ZrPd6Ag [P4/mmm] by r2SCAN (remark: metallic, and in good metals electrons carry most of the heat) → B/G 3.12, P-wave velocity VP 4.69 km/s, vt 2.22 km/s, average sound velocity 2.50 km/s, TD 297 K, κL,min 0.81 W/m-K
W3O8 [Pbam] by r2SCAN+U (remark: metallic, and in good metals electrons carry most of the heat) → B/G 2.11, P-wave velocity VP 6.25 km/s, vt 3.37 km/s, average sound velocity 3.76 km/s, TD 479 K, κL,min 1.3 W/m-K
Sr3Si4 [P42/mnm] by r2SCAN → B/G 1.57, P-wave velocity VP 4.82 km/s, vt 2.83 km/s, average sound velocity 3.13 km/s, TD 311 K, κL,min 0.65 W/m-K
Ba2MgIn2Sb4 [C2/m] by r2SCAN+rVV10 (remark: metallic, and in good metals electrons carry most of the heat) → B/G 1.97, P-wave velocity VP 3.24 km/s, vt 1.78 km/s, average sound velocity 1.99 km/s, TD 187 K, κL,min 0.38 W/m-K
CsNb4Br11 [Pmma] by r2SCAN+rVV10 → B/G 1.75, P-wave velocity VP 3.11 km/s, vt 1.77 km/s, average sound velocity 1.97 km/s, TD 195 K, κL,min 0.41 W/m-K
Ho2Cu(SO4)2(TeO3)2 [P-1] by r2SCAN → B/G 1.63, P-wave velocity VP 4.45 km/s, vt 2.58 km/s, average sound velocity 2.86 km/s, TD 361 K, κL,min 0.96 W/m-K
Nb5W5Mo2 [C2/m] by r2SCAN (remark: metallic, and in good metals electrons carry most of the heat) → B/G 2.59, P-wave velocity VP 5.35 km/s, vt 2.70 km/s, average sound velocity 3.03 km/s, TD 353 K, κL,min 0.92 W/m-K
TbTi2Ga4 [I4/mmm] by r2SCAN (remark: metallic, and in good metals electrons carry most of the heat) → B/G 1.69, P-wave velocity VP 5.06 km/s, vt 2.91 km/s, average sound velocity 3.23 km/s, TD 369 K, κL,min 0.89 W/m-K